Calculated properties

Task: estimate the derived from AMSET without the carriers' screening of phonons (r2SCAN's bands fitted to HSE06's, with spin-orbit coupling), and from the phonons' Boltzmann equation (r2SCAN+U) result for barium strontium molybdenum oxide (Ba$_3$SrMo$_4$O$_{16}$) (P1).
Answer: peak figure of merit with electrons at 900 K for the lattice scaled from 300 K 0.0392